Within DFT-r2SCAN, TaCu in Pmmn is found to have a DOS at the Fermi level (SOC included) of 0.45 per eV per atom and an atomization energy per atom with SOC of 5.62 eV per atom.
Within DFT-r2SCAN, NbRuRhGa in F-43m is found to have a ħω_p (intraband, unscreened) of 2.92 eV, a lowest plasmon energy ħω_pl of 15.54 eV, a solar absorptance at zero transmittance of 49 %, a luminous transmittance of a 10 nm thick film of 17 % and a mean imaginary part of the interband dielectric function from 800 to 2500 nm of 19.
CaRuN3 in P2/m was studied in DFT-r2SCAN, where its volume per atom equals 12.7 Å³ per atom.
Within r²SCAN + spin-orbit coupling, Li2BaGeSe2S2 in C2 is found to have a r2SCAN+SOC band gap of 2.07 eV.